Computed values

| compound | space group | case | theory | result |
|---|---|---|---|---|
| AsRbZn | P6_3/mmc | - | PBEsol | bulk modulus 35 GPa |
| TiSnS2Se2 | Cm | -2.4% uniaxial strain along [010] | HISS | computed band gap 0.00 eV |
| Fe2CoPt2Ni | P4mm | - | WC | density of states within about 0.2 eV of the Fermi level 1.067 states/eV per atom; spin polarisation near the Fermi level -65.96 %; largest spin moment on one atom 2.895 μB |
| Co2In4Sc5 | Pbam | - | r2SCAN | shear modulus 52 GPa; Young's modulus 130 GPa |
| InZnZr4 | C2/m | - | r2SCAN | quadrupole coupling size (In) 134 MHz; highest NQR line (In) 21.9 MHz |
| NaNbRb2S4 | P-1 | - | HSE06 | computed least direct gap 3.34 eV; computed band gap with spin-orbit coupling 3.12 eV |
| Zr2Co21B6 | Fm-3m | - | r2SCAN | formation energy -0.20 eV per atom |
| SiO2(110) [I-42d] on a B4C(010) substrate | - | - | r2SCAN+rVV10 | shortest distance across 1.38 Å |